Ti₆ReOs₄Bi [P4/mmm, tetragonal] by r²SCAN => cell volume 193.8 Å³, number of formula units Z 1